{"compound": "Hf4B3C", "space_group": "No. 221", "method": "PET-OMAD-S (machine-learned potential)", "unit-cell volume (8 atoms) [Å³]": 107.1}
{"compound": "AlSb", "space_group": "F-43m", "method": "PET-OMAD-S (machine-learned potential)", "unit-cell volume (Z = 4) [Å³]": 233.2}
{"compound": "Sr2AsCl", "space_group": "No. 166", "method": "DFT-PBEsol", "unit-cell volume (hexagonal axes) [Å³]": 361.2, "number of atoms in the cell": 12}
{"compound": "Ge3Si5", "space_group": "Pm", "method": "GFN1-xTB (tight binding)", "unit-cell volume [Å³]": 364.6, "number of formula units Z": 2}
{"compound": "tetragonal Tm2Ge2O7", "method": "DFT-HSE06", "unit-cell volume [Å³]": 555.7, "number of formula units Z": 4}
{"compound": "V6IrCo", "space_group": "No. 139", "method": "DFT-r2SCAN", "unit-cell volume (Z = 2) [Å³]": 208.6}
{"compound": "scheelite-type ScVO4", "space_group": "I41/a", "method": "DFT (LDA)", "unit-cell volume [Å³]": 237.6, "number of formula units Z": 4}
{"compound": "Rb2GeSe3", "space_group": "No. 12", "method": "r²SCAN+rVV10", "unit-cell volume [Å³]": 805.0, "number of formula units Z": 4, "volume per atom [Å³]": 33.54}
{"compound": "VCr2Sn", "space_group": "Fm-3m", "method": "DFT-PBEsol", "remark": "doubtful", "unit-cell volume (Z = 4) [Å³]": 226.5, "volume per atom [Å³]": 14.16}
{"compound": "La5P3Te", "space_group": "No. 12", "method": "DFT-HSE06", "unit-cell volume [Å³]": 1090, "number of atoms in the cell": 36}
{"compound": "HfZrTiN3", "space_group": "No. 44", "method": "DFT-PBEsol", "unit-cell volume (12 atoms) [Å³]": 130.9}
{"compound": "TaNbMo2As8", "space_group": "No. 8", "method": "DFT (LDA)", "unit-cell volume [Å³]": 410.4, "number of atoms in the cell": 24}
{"compound": "DyFe2PaO8", "space_group": "No. 119", "method": "r²SCAN+U", "unit-cell volume [Å³]": 320.6, "number of formula units Z": 2}
{"compound": "Bi3InSe6", "space_group": "No. 11", "method": "DFT-PBEsol", "unit-cell volume (20 atoms) [Å³]": 597.8}
{"compound": "FePdIr2O6", "space_group": "No. 65", "method": "r²SCAN+U", "unit-cell volume [Å³]": 224.0, "number of formula units Z": 2, "volume per atom [Å³]": 11.20}
{"compound": "Heusler Pd2TiIn", "method": "DFT-r2SCAN", "unit-cell volume (Z = 4) [Å³]": 262.2}